{"compound": "Y₂Pt₃Ge", "space_group": "R-3m", "method": "r²SCAN", "Ge 4p orbital occupancy per atom": 2.9, "centroid of the occupied Ge 4p PDOS (E_F = 0) [eV]": -4.25}
{"compound": "Ba₂CaSn₂Sb₄", "space_group": "C2/m", "method": "r2SCAN+rVV10", "Ba 5p orbital occupancy per atom": 6.0, "centroid of the occupied Ba 5p PDOS (E_F = 0) [eV]": -14.58, "Sn 5s orbital occupancy per atom": 1.7, "centroid of the occupied Sn 5s PDOS (E_F = 0) [eV]": -7.28, "Sn 5p orbital occupancy per atom": 2.5, "Sb 5s orbital occupancy per atom": 1.7}
{"compound": "CrCm₂SbO₇", "space_group": "Imma", "method": "r2SCAN+U", "Cr 3d orbital occupancy per atom": 4.0, "band center ε_3d − E_VBM of occupied Cr states [eV]": -2.53, "Cm 6d orbital occupancy per atom": 1.1, "occupied Cm 6d band center relative to the VBM [eV]": -4.43, "Cm 5f orbital occupancy per atom": 7.1, "occupied Cm 5f band center relative to the VBM [eV]": -1.89}
{"compound": "Y₈NTe₄S₃", "space_group": "R-3m", "method": "r²SCAN", "Y 4d orbital occupancy per atom": 1.9, "centroid of the occupied Y 4d PDOS (E_F = 0) [eV]": -3.09, "N 2p orbital occupancy per atom": 4.1, "centroid of the occupied N 2p PDOS (E_F = 0) [eV]": -4.00, "Te 5s orbital occupancy per atom": 1.6, "centroid of the occupied Te 5s PDOS (E_F = 0) [eV]": -12.36}
{"compound": "OsOCl₂", "space_group": "Immm", "method": "r2SCAN+rVV10", "Os 5d orbital occupancy per atom": 6.0, "band center ε_5d − E_VBM of occupied Os states [eV]": -3.63, "O 2p orbital occupancy per atom": 4.7, "band center ε_2p − E_VBM of occupied O states [eV]": -5.44, "Cl 3p orbital occupancy per atom": 5.2, "band center ε_3p − E_VBM of occupied Cl states [eV]": -4.58}
{"compound": "MoSi2-type Ti₂Pd", "space_group": "I4/mmm", "method": "r²SCAN", "Ti 3d orbital occupancy per atom": 2.9, "centroid of the occupied Ti 3d PDOS (E_F = 0) [eV]": -1.55, "Pd 4d orbital occupancy per atom": 9.2, "centroid of the occupied Pd 4d PDOS (E_F = 0) [eV]": -4.09}
{"compound": "SrNb2S4", "space_group": "Pbcm", "method": "r²SCAN", "Nb 4d orbital occupancy per atom": 4.2, "S 3p orbital occupancy per atom": 4.7, "band center ε_3p − E_VBM of occupied S states [eV]": -4.39}
{"compound": "dimanganese arsenide", "space_group": "Pm", "method": "r²SCAN", "Mn 3d orbital occupancy per atom": 5.6, "centroid of the occupied Mn 3d PDOS (E_F = 0) [eV]": -3.33, "As 4s orbital occupancy per atom": 1.7, "centroid of the occupied As 4s PDOS (E_F = 0) [eV]": -12.59, "As 4p orbital occupancy per atom": 4.2, "centroid of the occupied As 4p PDOS (E_F = 0) [eV]": -4.73}